Calculated properties

AFQMC on cohesion (against r²SCAN) run on MgScZrN3 [P3m1] finished: AFQMC correction to E_coh = 0.05 eV/atom
AFQMC on cohesion (against r²SCAN) run on wulfenite (PbMoO4) [I4_1/a] finished: AFQMC correction to E_coh = 0.07 eV/atom